First-principles data

- monoclinic barium ditelluride (BaTe$_{2}$) (#15): r²SCAN+rVV10 formation energy relative to the convex hull 31 meV atom⁻¹, cohesion energy 3.81 eV/atom, ρ 5.38 g/cc, DFT+SOC formation energy -1.397 eV/atom
- orthorhombic CoNiPd$_{14}$ (#38): r2SCAN ω$_{p}$ 4.69 eV, Fermi-surface rms average of v$_{F}$ 3.42 ×10⁵ m/s, electrical resistivity times electron MFP 10.1 ×10⁻¹⁶ Ω m², smallest intraband plasma frequency 3.91 eV, highest plasma frequency ω$_{p}$ in any direction 5.26 eV, product of bulk resistivity and mean free path (ρ$_{0λ}$) along the optimal axis 8.20 ×10⁻¹⁶ Ω m²
- SiSe2 (P21/c): r²SCAN+rVV10 shifted to the HSE06 gap refractive index n (λ → ∞) 2.35, high-frequency relative permittivity 5.52, real part of the complex refractive index at 589 nm 2.46, birefringence in the long-wavelength limit 0.139, birefringence at 589 nm 0.158, Abbe's number 16
- cubic cadmium oxide (CdO) (#225): HSE06 theoretical energy band gap 0.90 eV [observed: optical gap 2.5 eV (direct)]
- Ba3YHf2O9 (P-3m1): HSE06 max abs(m) in O atomic spheres 0.14 μB
- FeTi2(PO4)3 (R-3c): r²SCAN+U hole effective mass in the ab plane 12 m_0, hole eff. mass (c direction) 15 m_0
- orthorhombic BaAgAuS$_{2}$ (#67): HSE06 high-frequency relative permittivity 6.79, refractive index (RI) 2.61, birefringence Δn 0.149, reflectivity below the band gap 0.198, electronic polarizability 18.4 Å³ per formula unit
- Ba2Ca2BiSbO (I4mm), at 300 K: r²SCAN+rVV10 100 × F$_{cubic}$/F$_{harmonic}$ at classical thermal displacements 16, four-phonon scattering as a percentage of all scattering of heat-carrying phonons 13, percentage of lattice thermal conductivity from wave-like tunnelling 5
- monoclinic SrAlNbO$_{5}$ (#15): r2SCAN second-order elastic constant C$_{44}$ 39.2 GPa, second-order elastic constant C$_{55}$ 99.9 GPa, second-order elastic constant C$_{66}$ 61.0 GPa, second-order elastic constant C$_{15}$ 60.7 GPa, second-order elastic constant C$_{25}$ 10.4 GPa, second-order elastic constant C$_{35}$ -19.6 GPa
- MgCuP (Pnma), interstitial Mg: r²SCAN with HSE06 band edges (remark: further charges may be stable) charge-state transition level (2+/+) referenced to the VBM 0.46 eV, charge-state transition level (2+/+) under the CBM 0.04 eV, charge-state transition level (+/0) referenced to the VBM 0.48 eV, charge-state transition level (+/0) under the CBM 0.01 eV
- F-43m BeTe(110) on P-4m2 AlGaAs2(100) [zincblende (110)]: r²SCAN+rVV10 with dielectric-dependent hybrid r²SCAN band edges (remark: not checked against measurements) valence band discontinuity ΔE$_{v}$ (positive if higher in the film) -0.15 eV, conduction band discontinuity ΔE$_{c}$ (positive if higher in the film) 0.72 eV
- orthorhombic Nb$_{12}$Ga$_{3}$Si (#47): r2SCAN E$_{form}$ -0.28 eV/atom
- orthorhombic LaY$_{2}$Pd (#63): r2SCAN number of electrons in occupied 5d states per La atom 2.4, band center ε_5d − E$_{F}$ of occupied La states -1.22 eV, number of electrons in occupied 4f states per La atom 0.1, band center ε_4f − E$_{F}$ of occupied La states -1.23 eV, number of electrons in occupied 4d states per Y atom 1.9, band center ε_4d − E$_{F}$ of occupied Y states -1.31 eV
- tetragonal BaAu$_{2}$Br$_{8}$ (#97): r²SCAN + spin-orbit coupling valence-band spin splitting Δ$_{v}$ 10 meV, valence-band spin-splitting strength α$_{v}$ 0.13 eV Å, spin splitting of the conduction band 0.00 meV
- monoclinic SrFePuO$_{5}$ (#15): r²SCAN+U formation energy relative to the convex hull 74 meV atom⁻¹, ρ 6.35 g/cc, DFT+SOC formation energy -2.799 eV/atom
- orthorhombic TaNb$_{5}$Ru$_{6}$ (#71): r2SCAN Bader partial charge averaged over Ta sites 1.29 e, Bader partial charge averaged over Nb sites 1.09 e, Bader partial charge averaged over Ru sites -1.12 e